DFT results

When MnNpSn2S5 [Cmc21] is calculated with r2SCAN+rVV10, the E_hull is 82 meV atom⁻¹, the cohesive energy is 4.44 eV atom⁻¹, the D_calc is 5.19 g/cm3 and the E_form (SOC) is -1.019 eV atom⁻¹. When Gd2ReO5 [I4/m] is calculated with r2SCAN meta-GGA, the E_hull is 7 meV atom⁻¹, the cohesive energy is 6.74 eV atom⁻¹, the D_calc is 8.89 g/cm3 and the E_form (SOC) is -3.002 eV atom⁻¹. When AcMoO3 [Imma] is calculated with r2SCAN+U, the E_hull is 9 meV atom⁻¹, the D_calc is 8.79 g/cm3 and the E_form (SOC) is -2.930 eV atom⁻¹. We ran r2SCAN meta-GGA on CaFe2O4-type BaLa2O4 and found that its E_hull is 0.0 meV atom⁻¹, its cohesive energy is 6.47 eV atom⁻¹ and its D_calc is 6.34 g/cm3. When LiCdNp2O8 [Cmm2] is calculated with r2SCAN+U, the E_hull is 52 meV atom⁻¹ and the D_calc is 7.50 g/cm3. When Tl3LaY2Te6 [C2/m] is calculated with r2SCAN+rVV10, the E_hull is 3 meV atom⁻¹, the cohesive energy is 4.18 eV atom⁻¹, the D_calc is 6.67 g/cm3 and the E_form (SOC) is -1.227 eV atom⁻¹. When SrMnS2 [P21/c] is calculated with r2SCAN meta-GGA, the E_hull is 31 meV atom⁻¹, the cohesive energy is 4.49 eV atom⁻¹ and the D_calc is 3.68 g/cm3. When C6H22N4OS3Sn [P-1] is calculated with r2SCAN+rVV10, the E_hull is 76 meV atom⁻¹, the cohesive energy is 3.88 eV atom⁻¹, the D_calc is 1.80 g/cm3 and the E_form (SOC) is -0.300 eV atom⁻¹. When Ca2B8O15 [P-1] is calculated with r2SCAN meta-GGA, the E_hull is 73 meV atom⁻¹, the cohesive energy is 6.47 eV atom⁻¹ and the D_calc is 2.56 g/cm3. We ran r2SCAN+rVV10 on C12H16Br4CuN2 [P-1] and found that its E_hull is 140 meV atom⁻¹, its cohesive energy is 4.45 eV atom⁻¹ and its D_calc is 2.22 g/cm3. We ran r2SCAN meta-GGA on KFeNp2S4 [Cmcm] and found that its E_hull is 59 meV atom⁻¹, its cohesive energy is 4.95 eV atom⁻¹, its D_calc is 6.06 g/cm3 and its E_form (SOC) is -1.632 eV atom⁻¹. When YGe2NbO8 [I-4m2] is calculated with r2SCAN meta-GGA, the E_hull is 117 meV atom⁻¹, the cohesive energy is 5.94 eV atom⁻¹ and the D_calc is 5.29 g/cm3. We ran r2SCAN+U+rVV10 on NH4Co(HCO2)Cl2 [C2/c] and found that its E_hull is 51 meV atom⁻¹ and its D_calc is 2.31 g/cm3. We ran r2SCAN+rVV10 on Cs6Pb2O5 [P-1] and found that its E_hull is 0.0 meV atom⁻¹, its cohesive energy is 3.34 eV atom⁻¹, its D_calc is 5.90 g/cm3 and its E_form (SOC) is -1.384 eV atom⁻¹. We ran r2SCAN+rVV10 on (ClF2)(AsF6) [C2/c] and found that its E_hull is 0.0 meV atom⁻¹, its cohesive energy is 2.84 eV atom⁻¹ and its D_calc is 3.15 g/cm3. When (ClF2)(AsF6) (monoclinic) is measured, the density is 2.874 g/cm³ (single crystal, X-ray density, single-crystal X-ray diffraction). When FrCr3Se3 [P63/m] is calculated with r2SCAN meta-GGA, the E_hull is 0.0 meV atom⁻¹, the D_calc is 5.43 g/cm3 and the E_form (SOC) is -0.857 eV atom⁻¹. When α-MnO(OH) is calculated with r2SCAN+U, the E_hull is 0.0 meV atom⁻¹ and the D_calc is 4.12 g/cm3. In experiments on it, the density is 4.144 g/cm³ (groutite). We ran r2SCAN+rVV10 on C18H16MnN5O4 [P-1] and found that its E_hull is 254 meV atom⁻¹, its cohesive energy is 5.07 eV atom⁻¹ and its D_calc is 1.71 g/cm3. When Ba3AsP2 [P-62m] is calculated with r2SCAN+rVV10, the E_hull is 24 meV atom⁻¹, the cohesive energy is 4.06 eV atom⁻¹ and the D_calc is 4.46 g/cm3. We ran r2SCAN+U on CaFe3F9 [P21/m] and found that its E_hull is 22 meV atom⁻¹ and its D_calc is 3.78 g/cm3. When RbKCuBr4 [P21/m] is calculated with r2SCAN+rVV10, the E_hull is 28 meV atom⁻¹, the cohesive energy is 2.99 eV atom⁻¹ and the D_calc is 3.80 g/cm3. When Na5AmTaP4 [Cc] is calculated with r2SCAN meta-GGA, the E_hull is 19 meV atom⁻¹, the cohesive energy is 3.40 eV atom⁻¹, the D_calc is 4.11 g/cm3 and the E_form (SOC) is -0.748 eV atom⁻¹. We ran r2SCAN+U on Fr2NiF4 [I4/mmm] and found that its E_hull is 9 meV atom⁻¹, its D_calc is 7.02 g/cm3 and its E_form (SOC) is -2.652 eV atom⁻¹. We ran r2SCAN+U on MnTi2NbO8 [Cmmm] and found that its E_hull is 21 meV atom⁻¹ and its D_calc is 4.74 g/cm3.